Calculated properties

## hexagonal C(0001)/CaMoO₄(001) stack
r2SCAN+rVV10 results
remark: this method failed a lab check: work of separation
work of separation: 0.27 J/m²

## F-43m CdSe(110) on Fm-3m GeTe(110), fit 2
r2SCAN+rVV10 results
work of separation: 0.620 J/m²
shortest distance across: 2.93 Å
interface dipole: 0.319 eV

## FePd(100)/SrTa₂O₆(100) stack
r2SCAN+rVV10 results
remark: this method failed a lab check: work of separation
work of separation: 1.13 J/m²

## Fm-3m Co(111) on P-3m1 Sb2Te(0001)
r2SCAN+rVV10 results
work of separation: 1.62 J/m²
shortest distance across: 2.63 Å
contact potential: 0.82 eV